First-principles data

formula; space group; case; functional; remark; result; experiment
Al2WO6; No. 162; at T = 600 K; r2SCAN; -; "median free path (heat carriers) 20 nm; median speed (heat carriers) 4.4 km/s; median lifetime (heat carriers) 4.1 ps"; -
Tl3CaCu2F9; No. 164; -; r2SCAN; -; "nearest neighbours (Cu–F) 2.02 Å; nearest neighbours (Ca–F) 2.24 Å; nearest neighbours (Tl–F) 2.92 Å"; -
Y4BSeS2; No. 74; Imma ordering, 46% unlike pairs; r2SCAN+SOC; doubtful: it includes the strain energy of another functional's geometry; energy relative to the Cmmm order 44.20 meV/atom; -
Cs4Pu3O10; No. 2; -; r2SCAN+U; -; "other spins edge below the valence band top 0.99 eV; other spins edge above the conduction band bottom 0.57 eV"; -
MgB2(0001)/Na2O(111) contact; -; -; r2SCAN+rVV10 with HSE06 band edges; this method failed a lab check: a barrier's change between two metals on one substrate; "electron barrier 2.76 eV; hole barrier 0.833 eV"; -
Ag2CdSnTe4; No. 121; -; r2SCAN+rVV10; -; "shear modulus 13 GPa; Young's modulus 35 GPa"; -
PtNi3Ge4; No. 6; -; PBEsol; -; formation energy -0.40 eV/atom; -
Ta2Ni2Ru; No. 127; -; r2SCAN; -; "unscreened plasma energy of free electrons 3.71 eV; least unscreened plasma energy over polarisations 3.02 eV; lowest plasmon 20.79 eV; sunlight absorbed by an opaque piece 44 %; daylight through a 10 nm film 17 %; width of hyperbolic range 0.00 eV"; -
YNi2Al; No. 194; -; r2SCAN; -; states at the Fermi level 0.52 per eV per atom; -
BaAgAsTe3; No. 11; -; r2SCAN+rVV10; -; "mean Bader charge (Ag) 0.07 e; mean Bader charge (Ba) 1.38 e; mean Bader charge (As) 0.30 e; mean Bader charge (Te) -0.58 e"; -
Y2CuS4; No. 14; -; HSE06; -; "calculated least direct gap 2.76 eV; calculated band gap with spin-orbit coupling 2.68 eV"; -
Hg2Ag3; No. 12; -; HSE12s; without LO-TO splitting; highest zone-center phonon frequency 118 cm-1; -
Rb2NaNp3O12; No. 166; -; r2SCAN; -; "calculated least direct gap 1.20 eV; calculated band gap with spin-orbit coupling 0.79 eV"; -
CuMgCl4; No. 14; -; HSE06; -; calculated band gap 2.85 eV; -
BaC4O4; No. 140; -; r2SCAN; -; "rms displacement along one axis at 0 K (Ba) 0.039 Å; rms displacement along one axis at 0 K (C) 0.057 Å; rms displacement along one axis at 0 K (O) 0.068 Å"; -
wurtzite MgSe (10-10) surface; -; atoms: as cut; DD-RSH-CAM, as a correction to r2SCAN+rVV10; -; "surface ionisation energy by DD-RSH-CAM 6.24 eV; surface electron affinity by DD-RSH-CAM 1.49 eV"; -
Si; -; substitutional Se atom paired with O at an interstitial site; r2SCAN; -; "transition level above valence band (+2/+1) 0.28 eV; transition level above valence band (+1/0) 0.64 eV"; -
CoCuAl2 (111) surface; No. 225; -; r2SCAN; -; surface energy 1.83 J/m2; -
Y2PtCu3; No. 25; -; r2SCAN; -; formation energy -0.53 eV/atom; -
Pu2SeCl2; No. 166; -; r2SCAN+rVV10; -; "nearest neighbours (Pu–Cl) 2.83 Å; nearest neighbours (Pu–Se) 2.90 Å"; -
MnP-type NiSi; Pnma; -; r2SCAN; -; "shear modulus 92 GPa; Young's modulus 236 GPa"; NiSi (Pnma): Young's modulus 132 GPa (average in polycrystalline thin film)
Mg2HgSe3; Cc; -; HSE06; -; "electronic permittivity 5.40; refractive index 2.32; birefringence 0.032; reflectance below the gap 0.159; electronic polarisability 22.9 Å³ per formula unit"; -
MoPd3; No. 194; -; HSE12s; -; lowest optical phonon at the zone centre (negative if imaginary) 92.05 cm⁻¹; -
Zr2CuPdAl2; No. 12; -; LDA; -; "density of states within about 0.2 eV of the Fermi level 1.144 states/eV per atom; largest spin moment on one atom 0.000 μB"; -